At the r²SCAN level, the (0001) surface of Ba2Zr7O16 (space group R-3) (ending in 3 O over 3 Zr) shows a surface energy of 1.29 J/m².
According to r2SCAN+rVV10, NiCuF₆(11-20) surface (space group R-3) (12.2 Å slab) (remark: doubtful: it includes the strain energy of another functional's geometry) has a surface energy of 1.07 J/m².
At the r²SCAN level, MgBe₇Cd₈Sn₁₆P₃₂(101) surface (space group P-4) shows a surface energy of 0.82 J/m².
According to HSE06, Sr₂Bi₃(001) surface (space group Pnna) (13.1 Å slab) (remark: doubtful: it includes the strain energy of another functional's geometry) has a surface energy of 0.58 J/m².
According to PET-OMat-S (machine-learned potential), YbRu₂Si₂(100) surface (space group I4/mmm) (8.3 Å slab) has a surface energy of 2.21 J/m².
At the r²SCAN level, tetragonal diindium trisulfide(001) surface (top layer 2 S, then 2 In, 2 S and In) shows a surface energy of 0.26 J/m².
At the r²SCAN level, CoNi₂Be₃(10-10) surface (space group P-3m1) (non-spin-polarized) shows a surface energy of 3.24 J/m².
At the r²SCAN level, the (10-11) surface of LaAg35 (space group P-6m2) shows a surface energy of 0.94 J/m².
According to r²SCAN, FeSi-type ruthenium monosilicide(110) surface (space group P2₁3) has a surface energy of 2.38 J/m².
At the r2SCAN+rVV10 level, CaYAuTe₃(001) surface (space group P2₁/m) (top layer 2 Te, then Y) shows a surface energy of 0.41 J/m².
According to HSE06, scandium sesquiselenide(001) surface (space group Fddd) (22.8 Å slab) has a surface energy of 0.44 J/m².
At the PBEsol level, ordered In₀.₅Al₀.₅S(100) surface (space group C2) (20.0 Å slab) shows a surface energy of 0.08 J/m².
According to r²SCAN, MnGa₄(211) surface (space group Im-3m) has a surface energy of 1.23 J/m².
According to r²SCAN, CdGa₄O₇(31-1) surface (space group C2/c) has a surface energy of 1.14 J/m².
According to r2SCAN+rVV10, HgCd₂(11-22) surface (space group P6₃/mmc) has a surface energy of 0.71 J/m².
According to PET-OMat-S (machine-learned potential), ordered AlP₀.₆As₀.₄(010) surface (space group Cm) (3.9 Å slab) has a surface energy of 0.64 J/m².
At the r2SCAN+SOC level, V₅Se₄(101) surface (space group I4/m) (9.2 Å slab) (remark: doubtful: it includes the strain energy of another functional's geometry) shows a surface energy of 1.33 J/m².
According to MACE-MPA-0 (machine-learned potential), Ir₃RhIn₄(100) surface (space group I4/mmm) (6.9 Å slab) has a surface energy of 1.15 J/m².
According to r²SCAN, TiNb₂MoAs₄(210) surface (space group Pm) has a surface energy of 1.47 J/m².
According to r²SCAN, CaIrZn₃(110) surface (space group P4/nmm) (top layer half a plane of CaZn, then IrZn₂) has a surface energy of 0.75 J/m².
At the r²SCAN level, Li₂Cu₅S₅(10-17) surface (space group R3m) shows a surface energy of 0.40 J/m².
At the r2SCAN+U+rVV10 level, HgNi₂O₄(211) surface (space group I4₁/amd) (remark: may be polar) shows a surface energy of 1.25 J/m².
At the r²SCAN level, WReBe₃Si(21-30) surface (space group P6₃mc) shows a surface energy of 2.28 J/m².
At the r²SCAN level, GdBi₂O₄I(001) surface (space group P4/mmm) (top layer half a plane of I, then Bi) shows a surface energy of 0.27 J/m².
According to r2SCAN+U, CdMnAlF₇(101) surface (space group P2₁/m) has a surface energy of 0.56 J/m².
At the r²SCAN level, L12 Ni₃Pt(111) surface (space group Pm-3m) (top layer Ni₃Pt, then Ni₃Pt) shows a surface energy of 1.86 J/m².
According to r²SCAN, Zr₃Mn₂Ni₄(100) surface (space group P-1) has a surface energy of 2.08 J/m².
At the r2SCAN+rVV10 level, the (211) surface of CuAt (space group F-43m) (remark: perhaps lowered by a distortion) shows a surface energy of 0.27 J/m².
According to r²SCAN, Ba₄Ir₃TaO₁₂(10-14) surface (space group R-3m) (top layer half a plane of Ba₂O₂, then Ir) has a surface energy of 1.51 J/m².
At the r²SCAN level, YMoN₃(001) surface (space group C2/c) (top layer N, then 2 N) shows a surface energy of 1.58 J/m².
According to r²SCAN, the (140) surface of Hf8N (space group Pnnm) has a surface energy of 2.07 J/m².
At the r²SCAN level, LaRu₃Si₂(11-21) surface (space group P6/mmm) (top layer half a plane of Ru, then LaRu₂Si₂) shows a surface energy of 1.75 J/m².